Simulation summary

Crystal; Space group; Case; Theory; Remark; Formation energy with the Fermi level at midgap [eV]
cubic Al1 As8 In7; F-43m; Mg-for-Al substitution (MgAl), under the most favorable growth conditions for the defect; r2SCAN+rVV10 with HSE06 band edges; -; 0.27
cubic Dy2O3 (dysprosium sesquioxide); Ia-3; O monovacancy (VO), under the most favorable growth conditions for the defect; r2SCAN with HSE06 band edges; -; -1.10
CaIrO3-type magnesium metagermanate; -; Cl-for-O substitution (ClO), 8f site at (0, 0.37, 0.56), most favorable growth conditions for the defect; r2SCAN with HSE06 band edges; further charges may be stable; 2.04
tetragonal Ga2 P1 Sb1; I-42d; Er-for-Ga substitution (ErGa), under the most favorable growth conditions for the defect; r2SCAN with HSE06 band edges; -; 2.23